crystal	symmetry	theory	result	experiment
SrMg2PtPb	I4mm	HSE06	softest optical mode frequency at q = 0 (negative if unstable) 56.97 cm⁻¹	-
silicon	Cm, #8	r2SCAN	energy above the convex hull 87 meV atom⁻¹; cohesive energy 4.58 eV/atom; volumetric mass density 2.18 g/cm3	Si (diamond, Fd-3m): cohesive energy = 4.66 eV per atom (0 K), density = 2.329 g/cm³ (300 K)